| Formula | Symmetry | Case | Theory | Remark | Result |
|---|---|---|---|---|---|
| GeSeS | No. 7 | 1:1 superlattice | MACE-MPA-0+D3(BJ) (machine-learned potential) | - | shear modulus (Hill average) 9.21 GPa; Young's modulus (Hill average) 23.51 GPa; highest zone-centre vibration of the computed cell 380.4 cm⁻¹; Poisson's ratio (Hill average) 0.277 |
| In3Ga2Al2Sb7 | No. 160 | - | PET-OMAD-S+D3(BJ) (machine-learned potential) | - | shear modulus (Hill average) 23.74 GPa; Young's modulus (Hill average) 61.68 GPa; elastic constant C11 87.65 GPa; elastic constant C12 34.43 GPa; elastic constant C13 30.06 GPa; elastic constant C33 95.62 GPa |
| AgAl2Cu2 | No. 83 | - | PET-MAD-S 1.6 (machine-learned potential) | - | shear modulus (Hill average) 42.32 GPa; Young's modulus (Hill average) 112.7 GPa; elastic constant C11 166.7 GPa; elastic constant C12 61.73 GPa; elastic constant C13 101.7 GPa; elastic constant C33 138.4 GPa |
| Ti2SiCrC4 | No. 156 | using the Ti2SiMoC4 cell parameters | MACE-MPA-0 (machine-learned potential) | - | shear modulus (Hill average) 54.31 GPa; Young's modulus (Hill average) 139.4 GPa; elastic constant C11 208.9 GPa; elastic constant C12 85.43 GPa; elastic constant C13 61.78 GPa; elastic constant C33 148.2 GPa |
| Co2Pd5AuNi6 | No. 5 | - | EAM (force field) | - | shear modulus (Hill average) 45.12 GPa; Young's modulus (Hill average) 123.5 GPa; highest zone-centre vibration of the computed cell 260.8 cm⁻¹; energy of mixing from CoPd3Ni3 and CoAu3Ni3 in the Imm2 structure -1.668 meV/atom; Poisson's ratio (Hill average) 0.368; longitudinal speed of sound in a polycrystal 4.445 km/s |
| WCo2B4 | No. 71 | - | PET-OMat-S (machine-learned potential) | - | shear modulus (Hill average) 162.2 GPa; Young's modulus (Hill average) 415.2 GPa; Poisson's ratio (Hill average) 0.280; longitudinal speed of sound in a polycrystal 7.323 km/s; transverse speed of sound in a polycrystal 4.050 km/s; elastic Debye temperature 664.3 K |
| TaCo2Al5 | No. 139 | under 6 GPa | EAM (force field) | doubtful: it relaxed to a cell whose proportions differ from the given one's by over 8% | shear modulus (Hill average) 38.94 GPa; Young's modulus (Hill average) 107.5 GPa; elastic constant C11 175.0 GPa; elastic constant C12 143.9 GPa; elastic constant C13 137.0 GPa; elastic constant C33 164.9 GPa |
| Rb2GeClI3 | No. 71 | - | PET-MAD-S 1.6 (machine-learned potential) | - | shear modulus (Hill average) 8.09 GPa; Young's modulus (Hill average) 20.84 GPa; highest zone-centre vibration of the computed cell 104.7 cm⁻¹; Poisson's ratio (Hill average) 0.287; longitudinal speed of sound in a polycrystal 2.655 km/s; transverse speed of sound in a polycrystal 1.450 km/s |
| MgHgSn2O6 | No. 146 | - | MACE-MPA-0 (machine-learned potential) | - | shear modulus (Hill average) 45.79 GPa; Young's modulus (Hill average) 122.9 GPa; elastic constant C11 244.8 GPa; elastic constant C12 117.1 GPa; elastic constant C13 72.40 GPa; elastic constant C33 179.7 GPa |
| RuCu3Al6 | No. 156 | - | SevenNet-0 (machine-learned potential) | - | shear modulus (Hill average) 25.16 GPa; Young's modulus (Hill average) 70.16 GPa; elastic constant C11 139.9 GPa; elastic constant C12 97.99 GPa; elastic constant C13 85.56 GPa; elastic constant C33 183.3 GPa |
| Co3AgSn3 | No. 8 | - | PET-OMat-S (machine-learned potential) | - | shear modulus (Hill average) 32.59 GPa; Young's modulus (Hill average) 87.95 GPa; Poisson's ratio (Hill average) 0.349; longitudinal speed of sound in a polycrystal 4.018 km/s; transverse speed of sound in a polycrystal 1.934 km/s; elastic Debye temperature 249.6 K |
| FrK3F4 | No. 65 | - | PET-MAD-S 1.6 (machine-learned potential) | - | shear modulus (Hill average) 13.70 GPa; Young's modulus (Hill average) 35.93 GPa; Poisson's ratio (Hill average) 0.311; longitudinal speed of sound in a polycrystal 3.584 km/s; transverse speed of sound in a polycrystal 1.877 km/s; elastic Debye temperature 222.3 K |
| Ga3BP4 | Pmm2 | - | PET-MAD-S 1.6 (machine-learned potential) | - | shear modulus (Hill average) 65.79 GPa; Young's modulus (Hill average) 159.9 GPa; Poisson's ratio (Hill average) 0.215; Vickers hardness (empirical estimate) 9.934 GPa; longitudinal speed of sound in a polycrystal 6.720 km/s; transverse speed of sound in a polycrystal 4.049 km/s |
| InAlB2P4 | No. 121 | - | MACE-MPA-0 (machine-learned potential) | - | shear modulus (Hill average) 33.67 GPa; Young's modulus (Hill average) 88.47 GPa; elastic constant C11 96.37 GPa; elastic constant C12 58.60 GPa; elastic constant C13 67.58 GPa; elastic constant C33 157.2 GPa |
| IrFe3Ru5 | No. 44 | - | PET-OMat-S (machine-learned potential) | - | shear modulus (Hill average) 158.5 GPa; Young's modulus (Hill average) 377.0 GPa; highest zone-centre vibration of the computed cell 256.9 cm⁻¹; energy of mixing from IrRu8 and IrFe8 in the I4/mmm structure 14.56 meV/atom; Poisson's ratio (Hill average) 0.189; longitudinal speed of sound in a polycrystal 5.750 km/s |
| ZrCuGa | No. 216 | - | PET-OMat-S (machine-learned potential) | - | shear modulus (Hill average) 59.44 GPa; Young's modulus (Hill average) 151.2 GPa; elastic constant C11 191.0 GPa; elastic constant C12 69.91 GPa; elastic constant C44 58.71 GPa; Poisson's ratio (Hill average) 0.272 |